With r2SCAN, we obtain for Al1 Ti3 (P63/mmc) a S_vib(50 K) of 3.2 J/(mol K), a S_vib(100 K) of 21.2 J/(mol K), a S_vib(200 K) of 65.2 J/(mol K), a S_vib(298 K) of 98.8 J/(mol K), a S_vib(600 K) of 164.8 J/(mol K) and a S_vib(1000 K) of 214.8 J/(mol K).